Calculated properties

MACE-MPA-0+D3(BJ) (machine-learned potential) run on orthorhombic Si2GeO6 in C222, orthorhombic finished: unit cell volume (18 atoms) = 263.6 Å³